manganese monogermanide (No. 191) by r2SCAN => bulk resistivity times mean free path along the axis where the product is largest 25.2 ×10⁻¹⁶ Ω m², current spin polarization 41 %
Cu3RhLa2Ge4 (No. 115) by r2SCAN => bulk resistivity times mean free path along the axis where the product is largest 21.5 ×10⁻¹⁶ Ω m²